Computed values

r²SCAN run on AgCuGaF6 in C2/c, no. 15 finished: calculated band gap = 0.91 eV
HSE06 run on Tl3Er2TmTe6 in C2/m, no. 12 (remark: 4f levels left out) finished: calculated band gap = 0.96 eV
HSE06 run on SrLaAuTe3 in Cmcm, no. 63 finished: calculated band gap = 1.42 eV
HSE06 run on ScLaPt2Al2 in P-3m1, no. 164, at 4 GPa finished: calculated band gap = 0.00 eV
HSE06 run on CsLiSn2 in Fd-3m finished: calculated band gap = 0.73 eV
HSE06 run on Ca2YAuO6 in Fm-3m, no. 225 finished: calculated band gap = 3.77 eV
rVV10 run on PbGe5Se8 in C2/m, no. 12 finished: calculated band gap = 0.00 eV
vdW-DF-cx run on CdIn4P4Se in R3m, no. 160 finished: calculated band gap = 0.37 eV